DFT results

Pd12TaMg3 (P4/mmm, #123) by DFT (r2SCAN) => CIE 1976 lightness 83, a* -1, CIELAB b* 5, CIE 1976 a,b chroma 6
zinc-blende CdSe (F-43m), +3% biaxial strain in the (111) plane by DFT (r2SCAN) => unit-cell parameter a 6.209 Å, ρ 5.321 g/cm3, average nearest-neighbor distance ⟨dNN⟩ 2.668 Å, d_min(Cd–first shell) 2.668 Å, distance from cadmium to the furthest atom in its first coordination sphere 2.697 Å, lattice strain Δd/d0 of the (111) planes -2.645 % [experiment: unstrained CdSe (zinc blende, F-43m): density = 5.66 g/cm³; unstrained CdSe (β (cubic), F-43m): a = 6.05 Å]
AlGa2P3 (I-4m2, #119), biaxially strained by +0.75% in the (001) plane by DFT (r2SCAN) => wavenumber of the lowest-lying optical phonon at the Brillouin zone centre (negative if imaginary) 100.6 cm⁻¹, orientation-averaged phonon thermal conductivity at 300 K 46.75 W/(m K), basal-plane (⊥ c) lattice thermal conductivity at T = 300 K 50.98 W/(m K), κl,avg (300 K, no isotope scattering) 48.31 W/(m K)
Rb3Cl2Br (P-3m1, #164) by SevenNet-0+D3(BJ) (machine-learned potential) (remark: without LO-TO splitting) => highest optical phonon frequency at Γ 145 cm⁻¹
AuTlCl3 (C2/m, #12) by r2SCAN+rVV10 => C44 3.2 GPa, C55 11.4 GPa, C66 1.5 GPa, C15 7.9 GPa, C25 2.5 GPa, C35 -5.4 GPa
InCdPSe (R3m, #160), Cd-on-In antisite defect, growth conditions giving the lowest defect formation energy by r2SCAN+rVV10 with HSE06 band edges => defect formation energy at mid-gap 0.59 eV
CsPb (I41/acd) by DFT (r2SCAN) => rms atomic displacement of cesium per Cartesian direction at 0 K 0.056 Å, rms atomic displacement of lead per Cartesian direction at 0 K 0.045 Å
In2Ni4Au3 (C2/m, #12) by AM05 (remark: doubtful: it includes the strain energy of another functional's geometry) => formation energy -0.09 eV/atom
orthorhombic yttrium molybdate (Pbcn, #60) by DFT (r2SCAN) => electron polaron coupling constant α 4.94, conduction-band polaron binding energy 298 meV, dimensionless Fröhlich hole–phonon coupling constant 10.2, average energy of the polar longitudinal-optic modes 56 meV
SnIrSe (P21/c) by DFT (r2SCAN) => phonon cutoff frequency 267 cm⁻¹, mean vibrational frequency 162 cm⁻¹, ΘD from the first moment of the phonon DOS 310 K, width of the widest forbidden frequency range between phonon bands 18 cm⁻¹, zero-point energy correction 30.1 meV atom⁻¹, heat capacity per unit mass at constant volume and 298 K 0.182 J/g·K
HgRbCs2Cl5 (Cmc2_1, #36) by r2SCAN+rVV10 => principal component of the electric field gradient at the rubidium site 5.09 ×10²¹ V/m², ηQ(Rb) 0.36, magnitude of CQ(Rb) 16.4 MHz, highest-frequency Rb NQR line 8.39 MHz
CuAuAgSbS4 (P222, #16) by DFT (PBEsol) => wavenumber of the lowest-lying optical phonon at the Brillouin zone centre (negative if imaginary) -52.81 cm⁻¹